Task: estimate the DFT-PBEsol result for orthorhombic Ca7 Ge1 O48 Pt24 (Cmmm).
Answer: cell volume V 1882 Å³ and number of formula units Z 2

Task: estimate the MACE-MPA-0 (machine-learned potential) result for tetragonal Ca1 O6 Sr1 Ti2 (I-42m).
Answer: cell volume 237.6 Å³ and number of formula units Z 2

Q: What does HISS give for monoclinic C6 Hf4 Mo1 Nb1 (C2/m)?
A: The volume of the conventional unit cell is 280.0 Å³ and the number of formula units Z is 2.

Q: What does DFT-r2SCAN give for monoclinic Eu1 N2 Si1 (P21/c)?
A: The cell volume is 215.7 Å³ and the number of formula units Z is 4.

Q: What does DFT-r2SCAN give for tetragonal As3 Pd4 Sr2 (I-4m2)?
A: The volume of the unit cell is 374.8 Å³ and the number of atoms in the cell is 18.

Task: estimate the MACE-MPA-0 (machine-learned potential) result for orthorhombic Ge2 Ni1 Pd1 (Pmn21).
Answer: cell volume V (8 atoms) 121.2 Å³ and volume per atom 15.16 Å³

Task: estimate the rev-vdW-DF2 result for PtP2S6 (C2/m).
Answer: unit-cell volume 431.5 Å³ and number of formula units Z 2

Q: What does DFT-HSE06 give for rhombohedral K4 Sb10 Sn6 Zn7 (R3c)?
A: The unit-cell volume (hexagonal axes) is 5003 Å³ and the number of atoms in the cell is 162.

Q: What does MACE-MPA-0 (machine-learned potential) give for tetragonal Hf1 N2 O1 Zr1 (I4mm)?
A: The volume of the unit cell is 178.4 Å³ and the number of formula units Z is 2.

Q: What does MACE-MPA-0+D3(BJ) (machine-learned potential) give for monoclinic Bi5 Sb1 Te9 (Cm)?
A: The volume of the unit cell is 1006 Å³ and the number of formula units Z is 2.

Task: estimate the DFT-HSE06 result for trigonal Al3 As1 N1 P1 (P3m1).
Answer: unit cell volume (Z = 1) 105.1 Å³ and volume per atom 17.51 Å³

Q: What does DFT-r2SCAN give for monoclinic As1 Ba2 Bi1 H2 Mg2 (P21/m)?
A: The unit cell volume is 399.2 Å³, the number of formula units Z is 2 and the volume per atom is 24.95 Å³.

Q: What does HSEsol+SOC give for tetragonal S1 Te3 Zn4 (I-42m)?
A: The unit cell volume is 408.6 Å³, the number of formula units Z is 2 and the volume per atom is 25.54 Å³.

Q: What does DFT-r2SCAN give for TiSn3O8 (Immm)?
A: The volume of the unit cell is 280.3 Å³ and the number of formula units Z is 2.

Task: estimate the DFT-r2SCAN result for W5ReC6 (P-62m).
Answer: volume of the conventional unit cell (Z = 1) 123.8 Å³

Q: What does r2SCAN+D4 give for orthorhombic Ag5 Al1 (Cmmm)?
A: The conventional cell volume (12 atoms) is 199.6 Å³ and the volume per atom is 16.64 Å³.

Task: estimate the DFT-PBEsol result for rhombohedral Co1 Lu2 Ni3 (R-3m).
Answer: volume of the conventional unit cell (hexagonal axes, 18 atoms) 251.8 Å³

Q: What does TM give for rhombohedral B4 Ga1 P5 (R3m)?
A: The cell volume (hexagonal axes, Z = 3) is 386.3 Å³.

Q: What does DFT-r2SCAN give for orthorhombic B1 Ca1 N1 (Cmcm)?
A: The unit cell volume (Z = 4) is 150.6 Å³.

Task: estimate the Stillinger-Weber (force field) result for monoclinic Cd4 S2 Se1 Te1 (Pm).
Answer: unit cell volume 221.2 Å³ and number of formula units Z 1

Task: estimate the DFT-r2SCAN result for cubic Ga12 Ru1 Y4 (Im-3m).
Answer: volume of the conventional unit cell (Z = 2) 629.3 Å³

Task: estimate the rVV10 result for triclinic Bi1 Se2 (P-1).
Answer: conventional cell volume 184.2 Å³ and number of atoms in the cell 6

Task: estimate the DFT-PBEsol result for rhombohedral Bi1 Na1 S2 (R3m).
Answer: unit cell volume (hexagonal axes, 12 atoms) 287.2 Å³

Q: What does DFT-PBEsol give for trigonal Ge1 Ti1 (P-3m1)?
A: The volume of the unit cell is 67.55 Å³ and the number of formula units Z is 2.

Q: What does DFT-r2SCAN give for hexagonal Mg1 Zr8 (P6/mmm)?
A: The volume of the unit cell (Z = 1) is 204.5 Å³.

Q: What does PBE+D3(BJ) give for monoclinic Se3 Te1 W2 (P21/m)?
A: The volume of the conventional unit cell is 251.7 Å³ and the number of atoms in the cell is 12.

Q: What does MACE-MPA-0 (machine-learned potential) give for rhombohedral K1 Li1 O6 Ta2 (R3)?
A: The conventional cell volume (hexagonal axes) is 385.6 Å³, the number of atoms in the cell is 30 and the volume per atom is 12.85 Å³.

Task: estimate the PET-OMat-S (machine-learned potential) result for MnIr5 (Cmmm).
Answer: conventional cell volume (Z = 2) 169.6 Å³ and volume per atom 14.13 Å³

Q: What does DFT-PBE give for rhombohedral Al1 P1 S3 Zn3 (R3m)?
A: The unit cell volume (hexagonal axes) is 489.1 Å³ and the number of atoms in the cell is 24.

Q: What does HISS+SOC give for orthorhombic Pt1 Ta1 (Pmma)?
A: The unit cell volume (4 atoms) is 63.85 Å³.

Task: estimate the DFT-PBEsol result for tetragonal Ba2 Bi1 O6 Y1 (P4/mmm).
Answer: unit-cell volume 158.7 Å³, number of formula units Z 1 and volume per atom 15.87 Å³

Q: What does DFT-r2SCAN give for cubic Ag3 Li1 O4 (P-43n)?
A: The unit cell volume is 193.3 Å³ and the number of atoms in the cell is 16.